- (01-1)-oriented V2Zn2O7 surface (space group #2), top layer O, then 2 O, from the bulk band edges: HSE06 surface electron affinity 4.5 eV
- La3SbS6 (space group Cmc21), (010) surface, ending in Sb over 2 S, S and 3 La, from the bulk band edges: HSE06 surface electron affinity 3.7 eV
- (311)-oriented ThS2 surface (space group #225), film 11.9 angstroms in thickness: EV93 surface electron affinity 2.7 eV
- (010)-oriented SmK3As2S8 surface (space group #15), top layer K2S2 (out of K3S2), then 2 As, from the bulk band edges: HSE06 (remark: 4f levels left out) surface electron affinity 2.5 eV
- (010)-oriented Si2CGe surface (space group #8), film 10.0 angstroms in thickness: HSE06 (remark: doubtful: this k-mesh is coarse for a metal) surface electron affinity 4.0 eV
- (11-22)-oriented CsFe3Se2O6F6 surface (space group #164), top layer O, then a half-occupied layer of F, O, a half-occupied layer of Se, Fe, a half-occupied layer of F, F, O, O, CsFe and O, from the bulk band edges: HSE06 surface electron affinity 4.8 eV
- (01-12)-oriented In4Ba3O9 surface (space group #155), top layer a half-occupied layer of BaO, then O, from the bulk band edges: r2SCAN surface electron affinity 2.2 eV
- Gd3ScO6 (space group R-3), (11-20) surface, ending in half a plane of Gd over O, from the bulk band edges: r2SCAN surface electron affinity -1.0 eV
- (121)-oriented AlYS3 surface (space group #62), top layer 3 S, then S, from the bulk band edges: r2SCAN surface electron affinity 4.1 eV
- (10-10)-oriented Ba12Cl5F19 surface (space group #189), top layer Cl, then Ba, from the bulk band edges: r2SCAN surface electron affinity 0.4 eV
- (30-1)-oriented Zn2Cd2TeSe3 surface (space group #5), top layer Zn2Cd2TeSe3, then Zn2Cd2TeSe3, from the bulk band edges: HSE06 surface electron affinity 4.3 eV
- Cu2MgSiSe4 (space group I-42m), (001) surface, ending in half a plane of Cu over 2 Se, from the bulk band edges: HSE06 surface electron affinity 3.4 eV
- (110)-oriented Zn2GeSiAs4 surface (space group #82), top layer ZnGeAs2, then ZnSiAs2, from the bulk band edges: r2SCAN surface electron affinity 4.1 eV
- (101)-oriented IO2F surface (space group #19), top layer F, then O, from the bulk band edges: r2SCAN+rVV10 surface electron affinity 4.3 eV
- (103)-oriented Mn2MgSe3 surface (space group #71), top layer Mn2MgSe3, then Mn2MgSe3, from the bulk band edges: HSE06 surface electron affinity 2.8 eV
- BaMgMnF7 (space group P21/c), (12-1) surface, ending in half a plane of F over half a plane of F and F, from the bulk band edges: HSE06 surface electron affinity 5.0 eV
- (100)-oriented Ga5As2Sb3 surface (space group #119), film 6.3 angstroms in thickness: r2SCAN surface electron affinity 4.6 eV
- (100)-oriented LaSb3O9 surface (space group #63), top layer 2 O, then LaSb3O5, from the bulk band edges: r2SCAN surface electron affinity 5.3 eV
- (01-12)-oriented PtZnSr3O6 surface (space group #167), top layer O, then Sr, from the bulk band edges: r2SCAN surface electron affinity 1.9 eV
- Hf2N2Se (space group Immm), (100) surface, 7.1 Å film: HSE06 surface electron affinity 2.3 eV
- (01-12)-oriented Na2MgC2O6 surface (space group #148), top layer O, then Na, from the bulk band edges: HSE06 surface electron affinity 0.6 eV
- Ru2SeS3 (space group P21), (001) surface, ending in SeS over 2 Ru, from the bulk band edges: r2SCAN surface electron affinity 4.6 eV
- (121)-oriented InScO3 surface (space group #62), top layer O, then 3 O, from the bulk band edges: r2SCAN surface electron affinity 3.2 eV
- (110)-oriented GaLaOSe2 surface (space group #29), top layer LaSe, then Ga, from the bulk band edges: HSE06 surface electron affinity 3.0 eV
- (10-1)-oriented K4Mo2O6S2·3H2O surface (space group #15), top layer K, then S, from the bulk band edges: r2SCAN surface electron affinity 2.2 eV
- LaInO3 (space group P63cm), (10-10) surface, ending in O over LaInO, O and LaInO3, from the bulk band edges: r2SCAN surface electron affinity 2.7 eV
- SrMnF4 (space group I41/a), (001) surface, ending in 2 F over SrMn, from the bulk band edges: r2SCAN+U surface electron affinity 2.4 eV
- In2Cs2As2S, thin film exposing the (110) face, thickness t ≈ 12 Å (ordered-cell indices), Rb substitution at the outermost Cs sites: r2SCAN electron affinity 2.3 eV
- (100)-oriented perovskite CrScO3 surface, top layer 2 O, then ScO, from the bulk band edges: r2SCAN+U surface electron affinity 2.7 eV
- Ho(OH)3 (space group P63/m), (10-10) surface, ending in O over 2 H, from the bulk band edges: r2SCAN (remark: 4f levels left out) surface electron affinity 1.4 eV